DFT results

Task: estimate the r2SCAN meta-GGA result for tetragonal Zn3CuPt12 (P4/mmm, no. 123).
Answer: interband ε2 at 0.5 eV 94, interband ε2 at 0.75 eV 56, interband ε2 at 1 eV 51, interband ε2 at 1.25 eV 40, interband ε2 at 1.5 eV 30 and interband ε2 at 2 eV 22

Task: estimate the r2SCAN meta-GGA result for orthorhombic Al4NiTb (Cmcm, no. 63).
Answer: interband ε2 at 3 eV 18 and interband ε2 at 5 eV 8.3

Q: What does r2SCAN meta-GGA give for hexagonal ScYGe (P-62m, no. 189)?
A: The interband ε2 at 0.5 eV is 18, the interband ε2 at 0.75 eV is 15, the interband ε2 at 1 eV is 14, the interband ε2 at 1.25 eV is 13, the interband ε2 at 1.5 eV is 15 and the interband ε2 at 2 eV is 16.

Task: estimate the r2SCAN meta-GGA result for tetragonal NpYAs2 (P4/mmm, no. 123).
Answer: interband ε2 at 0.5 eV 26, interband ε2 at 0.75 eV 18, interband ε2 at 1 eV 12, interband ε2 at 1.25 eV 9.5, interband ε2 at 1.5 eV 9.1 and interband ε2 at 2 eV 8.0